When the (111) surface of Cr3Si (Pm-3n) (ending in half a plane of Cr over Si) is calculated with r²SCAN, the surface energy γ is 2.5 J m⁻².

When the (001) TiCuSb surface (I4/mmm, #139) (film thickness 20.1 Å) is calculated with WC (remark: doubtful: it includes the strain energy of another functional's geometry), the surface energy γ is 0.9 J m⁻².

When the (101̄0) FeCo₃Ni₃ surface (P6₃/m, #176) (film thickness 11.3 Å) is calculated with GGA-PBEsol, the surface energy γ is 3.1 J m⁻².

When the (10-10) surface of ZrPd2Sb (P63/mmc) (11.5 Å film) is calculated with BEEF-vdW (remark: doubtful: it includes the strain energy of another functional's geometry), the surface energy γ is 1.4 J m⁻².